| Formula | Space group | Case | Theory | Remark | Result |
|---|---|---|---|---|---|
| HfZnGa | P6₃/mmc, hexagonal | - | r2SCAN | metallic, and in good metals electrons carry most of the heat | Pugh's ratio B/G 1.48; longitudinal acoustic velocity 4.83 km s⁻¹; transverse wave speed c_T 2.88 km s⁻¹; average elastic wave velocity v_m 3.19 km s⁻¹; Debye temperature 372 K; lower limit of lattice thermal conductivity 0.91 W/(m K) |
| β-lithium beryllium silicate | - | holes in the valence band | HSE06 with spin–orbit coupling | - | thermoelectric power (TEP) at 600 K with doping of 1e+18 per cubic centimetre 792 uV/K; thermoelectric power (TEP) at 600 K with doping of 1e+19 per cubic centimetre 593 uV/K; thermoelectric power (TEP) at 600 K with doping of 1e+20 per cubic centimetre 397 uV/K; thermoelectric power (TEP) at 600 K with doping of 1e+21 per cubic centimetre 212 uV/K |
| Sr₅Mn₅O₁₃ | P4/m, tetragonal | - | r2SCAN+U | - | C11 218 GPa; C12 74.3 GPa; C13 86.7 GPa; C33 285 GPa; C44 96.5 GPa; C66 86.7 GPa |
| Ru₂P on InGaP₂ (110) | - | - | r2SCAN with HSE06 band edges | this method failed its lab check | E_F − E_v at the interface 1.11 eV |
| MgCd3Hg2S6 | P3m1 | - | HSE06 | - | formation energy per atom -0.74 eV per atom |
| Mn2AlB2 | P4/mbm | - | r2SCAN | - | modulus of the aluminum nuclear quadrupole coupling e²Qq/h 0.245 MHz; highest NQR transition frequency for Al 0.074 MHz; V_zz(B) -0.10 ×10²¹ V/m²; boron electric field gradient (EFG) asymmetry parameter 0.99; modulus of the boron nuclear quadrupole coupling e²Qq/h 0.095 MHz; highest NQR transition frequency for B 0.055 MHz |
| CuMnGaS₃ | Cm, monoclinic | - | r2SCAN | - | C46 -7.6 GPa |
| Hf3Pd12Zn | P4/mmm | - | r2SCAN | - | interband contribution to ε_2 at 3 eV 20; interband contribution to ε_2 at 5 eV 7.5 |
| IrBiSb | P1̄, triclinic | neutral antisite bismuth on the antimony sublattice (Bi_Sb), 36-atom cell, from the pure elements | r2SCAN | - | defect formation energy 0.66 eV |
| Sc₂Rh₅AgB₂ | P4/mbm, tetragonal | - | r2SCAN | - | average Sc Bader charge 1.66 e; average Rh Bader charge -0.60 e; average Ag Bader charge -0.18 e; average B Bader charge -0.07 e |
| CoPd₂Ni₉ | I4/mmm, tetragonal | I4/mmm order with 56% unlike pairs | EAM (force field) | - | relative energy vs. P4/mmm ordering 1.405 meV atom⁻¹ |
| cubic zirconium oxide sulfide | - | - | r2SCAN | - | Frohlich constant for electrons 1.40; stabilisation energy of the electron polaron 85 meV; conduction-band polaron mass 1.5 m₀; Fröhlich polaron coupling constant for holes 1.25; E_bind of the hole polaron 76 meV; hole-polaron mass m_pol 1.5 m₀ |
| Ge₃₅As₃₃Te₃₂ glass | - | - | r2SCAN+rVV10 | a learned potential made the glass; its conductivities tend to be high | κ_min (Cahill-Pohl, 300 K) 0.34 W/(m K); Cahill-Pohl minimum thermal conductivity at high temperature 0.35 W/(m K); longitudinal acoustic (LA) sound velocity v_LA 2.78 km s⁻¹; shear sound velocity 1.56 km s⁻¹ |
| Sr₂ZrO₄ | Pbam, orthorhombic | oxygen-site chlorine (Cl_O), site 4g at 0.21 0.05 0 | r2SCAN with HSE06 band edges | further charges may be stable | zero-phonon line energy E_ZPL for capture of a hole by the defect with charge 0 4.51 eV; Franck–Condon relaxation energy on hole trapping by the 0 charge state 1.11 eV; mean phonon energy ħω for hole capture at q = 0 56 meV; lower limit of the Huang-Rhys parameter for hole capture at q = 0 19.9; ΔE_b (classical, nonradiative hole capture, q = 0) 2.59 eV; free-to-bound emission peak (radiative hole capture, initial q = 0) 3.40 eV |
| InAuSb₂ | Cmmm, orthorhombic | - | PET-MAD-S 1.6 (machine-learned potential) | - | lowest zone-centre optic mode frequency (negative when imaginary) 46.95 cm⁻¹ |
| ordered W₀.₅Mo₁.₅N₃ | P6̄2m, hexagonal | - | r2SCAN | - | average volume per atom 11.0 Å³ per atom |
| TiV₂Mn | Immm, orthorhombic | - | r2SCAN | - | C11 339 GPa; C12 142 GPa; C13 108 GPa; C22 234 GPa; C23 173 GPa; C33 303 GPa |
| AgBr₃ | R3̄m, rhombohedral | - | HSE06 | - | theoretical electronic band gap 1.56 eV |
| Y₃Rh₂Cu | P3̄m1, trigonal | - | r2SCAN | - | average volume per atom 20.2 Å³ per atom |
| V₂CS₂ bilayer | - | - | r2SCAN+rVV10 | this method failed a lab check: work of separation | ideal work of separation 0.404 J/m^2 |
| ordered Ge₀.₇₅Si₀.₂₅ | P4̄m2, tetragonal | - | r2SCAN | - | formation energy per atom 0.01 eV per atom |
| Sr2PtHfO6 | P21/c | (001) surface, ending in Sr2O2 over 2 O, from the bulk band edges | r2SCAN | - | surface electron affinity χ 1.07 eV |
| MgNiCo₃O₈ | R3̄m, rhombohedral | at 300 K | r2SCAN+U | - | median speed of the phonons responsible for heat conduction along the hardest heat-flow direction 2.5 km s⁻¹; median lifetime of phonons carrying heat along the worst-conducting direction 20 ps |
| silver(I) permanganate | P2₁/c, monoclinic | interstitial manganese (Mnᵢ) | r2SCAN with HSE06 band edges | - | number of unpaired electrons in the 0 charge state 5 |
| YMgCo₂ | Pmma, orthorhombic | double counting: fixed, bands: pbesol, kelvin: 600 | PBEsol+DMFT at 600 K with a fixed double counting, paramagnetic | - | DMFT gap in the paramagnetic phase 0.0 eV; effective mass enhancement from dynamical mean-field theory 1.94; Sommerfeld parameter γ per f.u. in dynamical mean-field theory (DMFT) 46.3 mJ/(mol K²); largest long-time local moment (z component, paramagnetic DMFT) 0.67 μB; highest DMFT-calculated instantaneous local moment along the quantization axis 1.53 μB |
| Ga₂B₂P₃Sb | R3m, rhombohedral | - | PET-MAD-S 1.6 (machine-learned potential) | - | lowest zone-centre optic mode frequency (negative when imaginary) 69.37 cm⁻¹ |
| ScPO₃ | R3m, rhombohedral | - | PBEsol | - | ε_s 9.3 |
| CsLiGaI₃ | P2₁/m, monoclinic | - | r2SCAN+rVV10 | - | barycentre of the filled part of the I 5p band referenced to the valence band edge E_v -1.95 eV |
| Ni₂Rh₂Zn₃ | C2/m, monoclinic | - | r2SCAN | - | unscreened free-carrier plasma energy ħω_p 4.24 eV; minimum Drude plasma frequency over polarization directions 3.44 eV; lowest plasmon frequency 15.50 eV; −Re(ε)/Im(ε) at a wavelength of 633 nm 0.40; solar energy absorption of an opaque layer 36 %; luminous transmittance of a 10 nm thick film 25 % |
| K₂LiMnH₆ | P3̄m1, trigonal | - | r2SCAN | - | effective mass of holes in the c direction 30 m₀ |
| SrCuAgSb₂ | I4̄m2, tetragonal | - | r2SCAN+rVV10 | - | Cu 3d electron count per atom (filled states) 9.8; barycentre of the filled part of the Cu 3d band referenced to the Fermi energy -3.14 eV; Ag 4d electron count per atom (filled states) 9.8; barycentre of the filled part of the Ag 4d band referenced to the Fermi energy -5.65 eV; Sb 5s electron count per atom (filled states) 1.7; barycentre of the filled part of the Sb 5s band referenced to the Fermi energy -10.01 eV |
| Co2AlSi | Fm-3m | spins alternating (110) planes | WC | - | N(E) within ~0.4 eV of E_F 0.757 states/eV per atom; maximum site-projected spin moment 0.000 μB |